Computed values

* Al12 Ba6 O25 in C2, no. 5: r2SCAN unit cell volume 1272 Å³, number of atoms in the cell 86
* Ba1 Ir1 Te3 in C2/c, no. 15: r2SCAN conventional cell volume (Z = 8) 1366 Å³
* Hg1 Pb3 S2 Te2 in P3m1, no. 156: OFR2 cell volume (Z = 1) 285.2 Å³, volume per atom 35.65 Å³
* Cu4 Sc1 Th1 in F-43m, no. 216: r2SCAN cell volume 392.6 Å³, number of formula units Z 4
* Yb(H2SO4)2(HSO4)2 in P-1: r²SCAN+rVV10 unit cell volume (Z = 1) 317.8 Å³
* YSe3 in Cmcm: rev-vdW-DF2 unit cell volume 371.0 Å³, number of formula units Z 4
* HfTiN2 in P-3m1: r2SCAN unit-cell volume (12 atoms) 126.5 Å³, volume per atom 10.55 Å³
* Pd1 Ru1 Sc1 Zr1 in F-43m, no. 216: r2SCAN unit-cell volume 279.7 Å³, number of atoms in the cell 16, volume per atom 17.48 Å³
* Sb1 Zr1 in Fm-3m, no. 225: PBE unit cell volume 200.2 Å³, number of atoms in the cell 8
* Cu3 Hf4 in I4/mmm, no. 139: r2SCAN unit cell volume 243.8 Å³, number of atoms in the cell 14
* Re1 Se4 Ta1 in P-6m2, no. 187: PBE+D3(BJ) unit cell volume (Z = 1) 121.9 Å³
* Te1 Zn1: BEEF-vdW unit cell volume (8 atoms) 241.9 Å³